CaPdBi2O6 (space group R3) by DSH → calculated smallest direct gap 3.113 eV
Mg2GeZnO4 (space group Pmm2) by rVV10 → calculated smallest direct gap 2.118 eV
Ga<sub>3</sub>Ru<sub>4</sub>Mo (space group I4/mmm) by r2SCAN+DMFT at 600 K with a fixed double counting → magnetic ions' share of the states at the poorer edge of the gap by DMFT, taken as 0 if there is no gap or a wide band sets it 0.00 %
KO(010) deposited on KBr(100) by r2SCAN+rVV10 → work of separation 0.536 J/m², shortest distance across 2.58 Å, interface dipole -0.796 eV
InRh<sub>5</sub>La<sub>2</sub>B<sub>2</sub> (space group P4/mbm) by r2SCAN meta-GGA → calculated band gap 0.00 eV
Ga<sub>2</sub>InNi<sub>9</sub> (space group P4/mmm) by r2SCAN meta-GGA → colour CIELAB (L*) 86, colour CIELAB (a*) -4, colour CIELAB (b*) 9, colour CIELAB (C*) 10
MgKCl<sub>2</sub>F (space group P4/mmm) by r2SCAN meta-GGA → electron mass (in the ab plane) 0.37 m_e, electron mass (along c) 0.57 m_e
Ag3SbO4 (space group P-43n), +2% uniaxial strain along [110], other dimensions held by HSE12 (remark: doubtful) → calculated band gap 1.26 eV
AgTaWO6 (space group R3) by r2SCAN meta-GGA → powder d 19.0 pm/V, largest d with pump and harmonic polarised alike 25.8 pm/V, Miller ratio 0.181 pm/V
SnRbCsTeS<sub>2</sub> (space group C2/m) by r2SCAN+rVV10 → bulk over shear modulus 2.25, longitudinal sound speed 2.47 km/s, transverse sound speed 1.31 km/s, mean sound speed 1.46 km/s, Debye temperature 130 K, minimum lattice thermal conductivity 0.25 W/(m K)
In<sub>3</sub>Mn<sub>5</sub>O<sub>12</sub> (space group P1) by HSE06 hybrid DFT → calculated gap of one spin 4.50 eV
CuP<sub>2</sub>Se (space group Pbca), F<sub>Se</sub> defect by r2SCAN+rVV10 with HSE06 band edges → transition level above valence band (+1/-1) 0.46 eV, transition level below conduction band (+1/-1) 1.00 eV